triclinic AgTeS (P1) by r2SCAN+rVV10 → unit-cell volume (6 atoms) 144.8 Å³
rhombohedral PdLi2Br6 (R-3) by HSE06+D3(BJ) → unit cell volume (hexagonal axes) 633.0 Å³, number of formula units Z 3, volume per atom 23.44 Å³
Sn2HfTiO6 (Amm2) by PBEsol → conventional cell volume 265.9 Å³, number of atoms in the cell 20
HgReO3 (Pm-3m) by PBE → cell volume (5 atoms) 61.47 Å³, volume per atom 12.29 Å³
stannite SnCdCu2S4 (I-42m) by r2SCAN → unit cell volume (Z = 2) 339.4 Å³
orthorhombic PtNiGeSi (Pmn2_1) by revPBE → volume of the conventional unit cell 119.6 Å³, number of atoms in the cell 8
trigonal LiGeSbSe3 (P3m1) by r2SCAN+rVV10 → unit cell volume 136.7 Å³, number of atoms in the cell 6, volume per atom 22.78 Å³
trigonal AlGa5Sb6 (P3m1) by PBEsol → unit-cell volume (12 atoms) 343.2 Å³
orthorhombic W3VN4 (Amm2) by PBEsol → cell volume (Z = 2) 154.6 Å³, volume per atom 9.662 Å³
monoclinic Pt6Pd2Ni (C2/m) by r2SCAN → unit cell volume 266.6 Å³, number of formula units Z 2
rhombohedral CuIrBa2 (R3m) by PET-OMAD-S (machine-learned potential) → conventional cell volume (hexagonal axes, 12 atoms) 413.9 Å³
triclinic Fe2La2SiGe3 (P-1) by PBEsol → unit cell volume 295.5 Å³, number of formula units Z 2
trigonal ZrHfN (P3m1) by r2SCAN → unit cell volume (Z = 1) 47.85 Å³
monoclinic V10NbTa (C2/m) by PET-OMat-S (machine-learned potential) → cell volume 343.3 Å³, number of formula units Z 2
monoclinic AlCu3Ag2 (P2/m) by r2SCAN → unit-cell volume 83.57 Å³, number of formula units Z 1
trigonal Sn2InRh2 (P-3m1) by r2SCAN → unit cell volume 96.85 Å³, number of atoms in the cell 5, volume per atom 19.37 Å³